DFT results

At the r2SCAN level, Lu2 Pb1 S4 (space group Pnma, #62) shows a bulk over shear modulus of 1.90, a longitudinal sound speed of 3.99 km/s, a transverse sound speed of 2.22 km/s, a mean sound speed of 2.47 km/s, a Debye temperature of 257 K and a minimum lattice thermal conductivity of 0.57 W/(m K).
At the r²SCAN, against HSE06's band edges level, Be_Al in Al4 C2 S1 Se1 (space group I-4, #82) shows a defect's acceptor level, above the valence-band top of 0.62 eV and a defect's deepest level, from the nearer band edge of 0.62 eV.
According to HSE06 + spin-orbit coupling, electron carriers in Cu2 S3 Se1 Sn1 Zn1 (space group P1, #1) has a highest power factor over relaxation time (with a coefficient of at least 100 microvolt per K, 300 K) of 1.5 ×10¹⁰ W/(m K² s), a highest power factor over relaxation time (with a coefficient of at least 100 microvolt per K, 600 K) of 4.3 ×10¹⁰ W/(m K² s) and a highest power factor over relaxation time (with a coefficient of at least 100 microvolt per K, 900 K) of 21 ×10¹⁰ W/(m K² s).
At the r²SCAN with HSE06 band edges level, Tb at the Ge position in quartz-type germanium(IV) oxide (remark: further charges may be stable; 4f levels left out) shows a transition level above valence band (+3/+2) of 1.02 eV, a transition level below conduction band (+3/+2) of 4.45 eV, a transition level above valence band (0/-1) of 2.41 eV and a transition level below conduction band (0/-1) of 3.06 eV.
At the r2SCAN level, Cu6 Ga5 Sr3 (space group Immm, #71) shows a plasma frequency of 4.23 eV, a rms Fermi velocity of 5.67 ×10⁵ m/s, a resistivity times mean free path of 17.0 ×10⁻¹⁶ Ω m², a lowest plasma frequency of 3.73 eV, a highest plasma frequency of 4.50 eV and a resistivity times mean free path along best axis of 14.4 ×10⁻¹⁶ Ω m².
At the r2SCAN level, PtBi2S (space group R-3m) shows an absorption of a small sphere in water (400 to 700 nm) of 11 μm²/μm³ and an absorption of a small sphere in water (700 to 1350 nm) of 4.9 μm²/μm³.
According to r2SCAN, Al3 B1 Ru6 Y2 (space group P-6m2, #187) has a density of states within about 0.4 eV of the Fermi level of 0.972 states/eV per atom.
According to r²SCAN+SOC, As2 Cu4 Sr1 (space group R-3m, #166) has a density of states within about 0.2 eV of the Fermi level of 0.202 states/eV per atom.
At the r2SCAN level, Ta2AlC MAX phase (at 600 kelvin) shows a median free path (heat carriers) of 45 nm, a median speed (heat carriers) of 2.4 km/s and a median lifetime (heat carriers) of 19 ps.
At the r²SCAN + spin-orbit coupling level, tribarium diantimonide (space group P-3m1, #164) shows a valence spin splitting of 0.00 meV, a valence spin splitting coefficient α of 0.00 eV Å, a conduction spin splitting of 0.00 meV and a conduction spin splitting coefficient α of 0.00 eV Å.
At the PBEsol level, NaAgCl6 (space group R-3) (remark: doubtful) shows a hole mass (harmonic mean over directions) of 1.494 m_e.
According to r²SCAN+U+rVV10, Br12 Mo1 S2 (space group C2/m, #12) has an electron density of states mass of 9.9 m_e, an effective density of conduction states at 300 K of 7.9e+20 per cm³, a distance to the next conduction band of its spin of 0.80 eV, a hole mass of 2.1 m_e, a hole density of states mass of 1.9 m_e and an effective density of valence states at 300 K of 6.6e+19 per cm³.
At the r²SCAN+rVV10 level, Cs2 H4 Pd1 (space group P42/mnm, #136) shows a field gradient Vzz (Cs) of 4.26 ×10²¹ V/m², a field gradient's asymmetry (Cs) of 0.00, a quadrupole coupling size (Cs) of 0.353 MHz and a highest NQR line (Cs) of 0.076 MHz.
According to r2SCAN, Ge1 Pt1 Tb1 (space group Pnma, #62) has an absorption of a small sphere in water (400 to 700 nm) of 16 μm²/μm³ and an absorption of a small sphere in water (700 to 1350 nm) of 7.7 μm²/μm³.
According to PBEsol, La1 Lu1 O8 V2 (space group I-4m2, #119) (-2.4% biaxial strain parallel to (100)) has a volume of 13.3 Å³/atom.
According to r²SCAN+U, Ca1 Mn4 O6 (space group P21, #4) has an elastic constant (C46) of -6.1 GPa.
According to r2SCAN, HfPS (space group Immm) has an absorption of a small sphere in water (400 to 700 nm) of 4.9 μm²/μm³ and an absorption of a small sphere in water (700 to 1350 nm) of 6.4 μm²/μm³.
At the r2SCAN level, F1 K2 S2 V1 (space group P-3m1, #164) shows a Curie temperature of 81 K, a mean field temperature of 172 K, a Curie Weiss temperature of 172 K and a magnon bandwidth of 67 meV.
According to r2SCAN, Ag3 Ca2 Ga4 Zn1 (space group P-4m2, #115) has an electrons per atom (filled shells, Ag 4d) of 9.7, a band centre from the Fermi level (filled shells, Ag 4d) of -5.41 eV, an electrons per atom (filled shells, Zn 3d) of 10, a band centre from the Fermi level (filled shells, Zn 3d) of -7.41 eV, an electrons per atom (filled shells, Ga 4s) of 1.4 and a band centre from the Fermi level (filled shells, Ga 4s) of -6.27 eV.
According to PET-OMat-S (machine-learned potential), Cu1 Ir1 Rh1 W1 (space group I-4m2, #119) has a formation energy of -0.17 eV/atom.
According to LDA, O_C (site 2 of 3) in C5 F1 Ti6 (space group C2/m, #12) (site fraction 1/20) has a density of states within about 0.4 eV of the Fermi level of 0.344 states/eV per atom.
At the HSE06 + spin-orbit coupling level, holes in NaGaGe2O6 (space group C2/c) shows a highest power factor over relaxation time (300 K) of 12 ×10¹⁰ W/(m K² s), a highest power factor over relaxation time (600 K) of 20 ×10¹⁰ W/(m K² s) and a highest power factor over relaxation time (900 K) of 21 ×10¹⁰ W/(m K² s).
According to r2SCAN, magnesium sulfate (space group Cmcm, #63) (at 600 kelvin) has a frequency below which heat is carried (50%) of 120 cm-1 and a frequency below which heat is carried (90%) of 277 cm-1.
At the r2SCAN level, Ti5AlTe2 (space group I4/mcm) shows a states at the Fermi level per eV per atom of its element (Ti 3d) of 1.22, a states at the Fermi level per eV per atom of its element (Al 3p) of 0.14, a states at the Fermi level per eV per atom of its element (Te 5s) of 0.008 and a states at the Fermi level per eV per atom of its element (Te 5p) of 0.070.
According to r2SCAN, Ga1 Ni6 Si1 (space group P4/mmm, #123) has a largest atomic moment of 0.27 μB, a magnetisation of 0.17 T, a size of the spin polarisation at Fermi level of 74 % and a lead of parallel spins over the best other order of 13 meV per magnetic atom.
At the r2SCAN level, Gd3AlCrS7 (space group P1) shows a nearest neighbours (Al–S) of 2.23 Å, a nearest neighbours (Cr–S) of 2.43 Å and a nearest neighbours (Gd–S) of 2.77 Å.
According to r²SCAN with HSE06 band edges, substitutional vanadium on the Mo site in F4 Mo1 O2 Rb2 (space group Ama2, #40) has a zero phonon line (electron capture at charge 0) of 2.74 eV, a relaxation energy (electron capture at charge 0) of 1.61 eV, a mean phonon energy (electron capture at charge 0) of 55 meV, a lower bound on the Huang Rhys factor (electron capture at charge 0) of 29.4, a classical barrier to nonradiative capture (electron capture at charge 0) of 0.20 eV and an emission peak if radiative (electron capture at charge 0) of 1.13 eV.
At the r2SCAN level, Nb3 O9 Y1 (space group P21, #4) shows a computed band gap of 3.48 eV.
According to r²SCAN+rVV10 with HSE06 band edges, P-31c Ti6O(0001) on F-43m GaSb(111)A (remark: this method failed a lab check: a barrier's change between two metals on one substrate) has an electron barrier of 0.25 eV and a hole barrier of 0.37 eV.
According to r²SCAN+rVV10, Ag2 Ba2 Hf1 Se5 (space group C2/m, #12) has a nearest neighbours (Ag–Se) of 2.63 Å, a nearest neighbours (Hf–Se) of 2.66 Å and a nearest neighbours (Ba–Se) of 3.18 Å.
At the r2SCAN level, Mo2 Ta1 (space group P4/mmm, #123) shows a formation energy of -0.16 eV/atom.
According to r²SCAN+rVV10, Al1 La1 Te3 (space group C2/m, #12) (remark: without LO-TO splitting) has a highest zone-center phonon frequency of 351 cm-1.